When Cr<sub>3</sub>B<sub>4</sub> in Immm is calculated with r2SCAN, harmonic, at constant volume, the harmonic heat capacity at 298 K by r2SCAN is 114.1 J/(mol K).
We ran r2SCAN, harmonic, at constant volume on ScTi<sub>2</sub>Ru<sub>3</sub> in P4/mmm and found that its harmonic heat capacity at 298 K by r2SCAN is 136.8 J/(mol K).
We ran r2SCAN+rVV10, harmonic, at constant volume on nitrogen(III) fluoride (NF<sub>3</sub>) in P2<sub>1</sub>3 and found that its harmonic heat capacity at 298 K by r2SCAN is 70.4 J/(mol K).
We ran r2SCAN+rVV10, harmonic, at constant volume on CaZn2Te3 in Cc and found that its harmonic heat capacity at 298 K by r2SCAN is 144.6 J/(mol K).
We ran r2SCAN, harmonic, at constant volume on Co<sub>3</sub>Mn<sub>10</sub>N<sub>13</sub> in R3m and found that its harmonic heat capacity at 298 K by r2SCAN is 517 J/(mol K).
We ran r2SCAN, harmonic, at constant volume on IrSb<sub>2</sub> in Pa-3 and found that its harmonic heat capacity at 298 K by r2SCAN is 72.3 J/(mol K).
We ran r2SCAN, harmonic, at constant volume on L12 Ni<sub>3</sub>Ge in Pm-3m and found that its harmonic heat capacity at 298 K by r2SCAN is 92.4 J/(mol K).
We ran r2SCAN+rVV10, harmonic, at constant volume on Rb2CuNbTe4 in Fddd and found that its harmonic heat capacity at 298 K by r2SCAN is 193.6 J/(mol K).
When Hg<sub>2</sub>CdS<sub>3</sub> in Cc is calculated with r2SCAN+rVV10, harmonic, at constant volume, the harmonic heat capacity at 298 K by r2SCAN is 139.8 J/(mol K).
When K<sub>2</sub>Cd(CO<sub>3</sub>)<sub>2</sub> in R-3m is calculated with r2SCAN, harmonic, at constant volume, the harmonic heat capacity at 298 K by r2SCAN is 188 J/(mol K).
We ran r2SCAN, harmonic, at constant volume on LaNiCuSn<sub>2</sub> in P4/nmm and found that its harmonic heat capacity at 298 K by r2SCAN is 120.0 J/(mol K).
We ran r2SCAN, harmonic, at constant volume on tantalum monoboride (TaB) in I4<sub>1</sub>/amd and found that its harmonic heat capacity at 298 K by r2SCAN is 37.4 J/(mol K). In experiments on TaB (CrB type, Cmcm), the heat capacity is 47.34 J/(mol K).